Calculated properties

compound, symmetry, case, method, remark, result
Ca₂Co₁₂P₇(123̄1) slab, "P6̄, No. 174", -, DFT-r2SCAN, -, surface energy σ 1.64 J/m²
ZrTiCu₂, "P4/mmm, No. 123", -, DFT-r2SCAN, -, ρλ along the worst axis 23.3 ×10⁻¹⁶ Ω m²; current spin polarisation P -43 %
AgAuGa₂O₄, "P6̄m2, No. 187", at T = 300 K, DFT-r2SCAN, -, lattice contribution to the thermal conductivity 20 W/(m K); isotopically pure lattice thermal conductivity 20 W/(m K); lattice contribution to the thermal conductivity with 100 nm grains 12 W/(m K); lattice heat diffusivity 7.3 mm²/s; volumetric heat capacity at constant volume 2.75 MJ/(m³ K); mode-heat-capacity-weighted average anharmonic linewidth as a percentage of frequency 1.4
Zr₃C₂Sb, "P6₃/mmc, No. 194", -, DFT-r2SCAN, -, bandgap calculated with spin–orbit coupling (SOC) 0.00 eV
"F-43m InAs(100) on F-43m CdS(100), fit 2", -, -, DFT-HSE06, -, VBO (InAs − CdS) 1.15 eV
NbIrSi, "Pnma, No. 62", -, DFT-HSE06, -, density of states within about 0.4 eV of the Fermi energy 0.207 states/eV per atom
Ti₆ZnAs₂, "P6̄2m, No. 189", -, DFT-HSE06, -, volume per atom 15.9 Å³ per atom
WPd₂, "Immm, No. 71", -, PBEsol+DMFT, -, largest lasting magnetic moment of any d shell in the paramagnetic regime 0.020 μ_B; largest unscreened (instantaneous) d-shell local moment 0.811 μ_B
Hf₂ZrTiN₂, "Amm2, No. 38", -, DFT-r2SCAN, -, density of states within about 0.2 eV of the Fermi energy 0.411 states/eV per atom; Drude plasma energy ħω_p averaged over directions 3.823 eV; direction-averaged ρλ 15.43 10⁻¹⁶ Ω m²
YCo₄Sn₂Ge₄, "I4̄2m, No. 121", -, DFT-r2SCAN, -, C11 251 GPa; C12 59.1 GPa; C13 84.8 GPa; C33 239 GPa; C44 72.4 GPa; C66 36.7 GPa
Ca4SnTe5, I4/mmm, at 6 GPa, DFT-HSE06, -, computed direct band gap 0.723 eV
MnAlSi, I4mm, -, r²SCAN + spin-orbit coupling, "The undoped crystal's own electrons and holes change the coefficient by 10 μV/K or more up to 10¹⁸ per cm³ at 600 K and up to 10¹⁹ at 900 K, and the second set's often at heavier doping and lower temperature too. Those values, of which some even have their sign reversed, hang on the gap, and on giving electrons and holes the same relaxation time. HSE06 gives these bands a gap of 2.00 eV", ratio of electrical conductivity to relaxation time at 600 K without doping 0.0052 ×10¹⁸ per Ω m s; ratio of electrical conductivity to relaxation time at 900 K without doping 0.14 ×10¹⁸ per Ω m s